Simulation summary

Calculations on C14H12CuN4O4 [P21/c] with r²SCAN+rVV10 yield a shear modulus of 9.2 GPa, a Young's modulus of 24.0 GPa, a Poisson ratio of 0.30, a density of 1.82 g/cm³, a hydrostatic bulk modulus of 15.6 GPa and a universal anisotropy index of 10.

With r²SCAN+U, we obtain for a CaSmFeO4(100) slab [Aem2] (remark: may be polar) a surface energy of 2.1 J/m2.